Sc6GeS5 in C2/m
functional: DFT (r2SCAN)
elastic constant C44: 80.6 GPa
elastic constant C55: 80.6 GPa
elastic constant C66: 62.9 GPa
elastic constant C15: -25.1 GPa
elastic constant C25: 25.1 GPa
elastic constant C35: 0.3 GPa

TiKF4 in Pnma
functional: r2SCAN+U
elastic constant C11: 49.5 GPa
elastic constant C12: 23.2 GPa
elastic constant C13: 21.4 GPa
elastic constant C22: 105 GPa
elastic constant C23: -3.4 GPa
elastic constant C33: 91.8 GPa

Sc4ZnGeC2 in P-6m2
functional: DFT (r2SCAN)
elastic constant C11: 193 GPa
elastic constant C12: 59.0 GPa
elastic constant C13: 47.8 GPa
elastic constant C33: 155 GPa
elastic constant C44: 51.1 GPa

Sr3SF3 in R-3
functional: DFT (r2SCAN)
elastic constant C15: -1.2 GPa